Calculated properties

r²SCAN run on Ba2Ir3SbO12 (C2) finished: total magnetization = 0.00 μB per formula unit
GGA-PBEsol run on Co3Cu5 (P4mm, #99) (remark: another spin order may be lower) finished: total magnetization = 4.83 μB per formula unit